DFT results

Q: What does DFT (r2SCAN) give for Mn$_{5}$As$_{2}$Se$_{2}$ (#49)?
A: The net moment is 0.00 μB/formula unit.